r2SCAN run on Y3PdZn3 in Imm2 finished: bulk modulus K = 70 GPa
SevenNet-0 (machine-learned potential) run on YBiO3 in P-3m1, 2 + 2 superlattice finished: bulk modulus K = 127 GPa
PBEsol run on Nb₂CuC MAX phase finished: bulk modulus K = 194 GPa
r²SCAN+rVV10 run on GeAs2Te4 in R-3m finished: bulk modulus K = 40 GPa
r²SCAN+U run on CuMnVO₄ in Cmcm finished: bulk modulus K = 121 GPa
MACE-MPA-0 (machine-learned potential) run on ordered Hg₀.₅Cd₀.₅S₀.₅Te₀.₂₅Se₀.₂₅ in R3m, superlattice, 1/1 stacking finished: bulk modulus K = 40 GPa
r2SCAN run on Zr₂CuAl₃ in R3̄m finished: bulk modulus K = 124 GPa
r2SCAN run on half-Heusler LiMgSb finished: bulk modulus K = 40 GPa
r2SCAN run on La₅Pd₂In₁₉ in P4/mmm finished: bulk modulus K = 60 GPa
MACE-MPA-0 (machine-learned potential) run on Zr₄TiZn in Cmmm finished: bulk modulus K = 93 GPa
r2SCAN run on Hf₂RuCu in P4/mmm finished: bulk modulus K = 168 GPa
PBEsol run on HfNiSi₂ in Pmn2₁ finished: bulk modulus K = 172 GPa
r2SCAN run on Nb₂CSe in P6₃/mmc finished: bulk modulus K = 164 GPa
PET-OMat-S (machine-learned potential) run on FeNbO3 in R-3c finished: bulk modulus K = 181 GPa
r2SCAN run on LaIr₂O₆ in P3̄1m finished: bulk modulus K = 151 GPa
r2SCAN run on Ca₃Ga₂O₆ in I4/mmm finished: bulk modulus K = 140 GPa
rVV10 run on Ge₂SO₃ in Cm finished: bulk modulus K = 56 GPa
LDA run on Sc₃PtO in Pm3̄m finished: bulk modulus K = 150 GPa
r2SCAN run on Sc₂Pd₃Sn in P3̄m1 finished: bulk modulus K = 128 GPa
r2SCAN run on ScNb₂Mn₃ in P4/mmm finished: bulk modulus K = 86 GPa
PET-MAD-S 1.6 (machine-learned potential) run on AgRhPdZn in F4̄3m finished: bulk modulus K = 156 GPa
r2SCAN run on Dy₂NiSn₆ in Cmmm finished: bulk modulus K = 70 GPa
r²SCAN+rVV10 run on C18H17Cl2NO5 in P1 finished: bulk modulus K = 12 GPa
r²SCAN+rVV10 run on beta-CsBiS₂ in P2₁/c finished: bulk modulus K = 22 GPa